First-principles data

Cd₄Mg₃ZnTe₈ (I-4m2)
functional: DFT-PBEsol
conventional cell volume: 1051 Å³
number of atoms in the cell: 32
volume per atom: 32.84 Å³

Ba₂Gd₂Co₄O₁₁ (P2/m)
functional: r²SCAN+U
conventional cell volume (Z = 1): 232.8 Å³
volume per atom: 12.25 Å³

Zr₅N₇ (C2/m)
functional: DFT-r2SCAN
conventional cell volume: 291.8 Å³
number of formula units Z: 2
volume per atom: 12.16 Å³

BaWPO6 (P312)
functional: DFT-PBEsol
conventional cell volume (Z = 1): 122.8 Å³

La₂Rh₃Al (R-3m)
functional: WC
conventional cell volume (hexagonal axes): 338.9 Å³
number of formula units Z: 3

zinc-blende GaAs (F-43m)
functional: GFN1-xTB (tight binding)
conventional cell volume: 192.7 Å³
number of atoms in the cell: 8
volume per atom: 24.09 Å³

RbIn₂ClBr₂ (I4/mmm)
functional: mBEEF
conventional cell volume: 457.1 Å³
number of atoms in the cell: 12
volume per atom: 38.09 Å³

Cd6STe5 (P3m1)
functional: DFT-PBEsol
conventional cell volume: 391.7 Å³
number of formula units Z: 1

Hg₃Cd₂Se₅ (R3m)
functional: optPBE-vdW
conventional cell volume (hexagonal axes): 925.6 Å³
number of formula units Z: 3
volume per atom: 30.85 Å³

Na2LiAlF6 (P21/c)
functional: PBE0
conventional cell volume (Z = 2): 211.4 Å³

Ga₂AlP₂Sb (I-4m2)
functional: DFT-r2SCAN
conventional cell volume: 276.6 Å³
number of formula units Z: 2

IrIn16Sb16 (I-43m)
functional: r²SCAN+rVV10
conventional cell volume (Z = 2): 2224 Å³
volume per atom: 33.69 Å³